Calculated properties

N12-SX predicts that CaAl2P2 [R-3m] has a unit cell volume (hexagonal axes, Z = 3) of 313.9 Å³.
r²SCAN+rVV10 predicts that TaGe2Sb [R3m] has a unit cell volume (hexagonal axes) of 247.2 Å³, a number of atoms in the cell of 12 and a volume per atom of 20.60 Å³.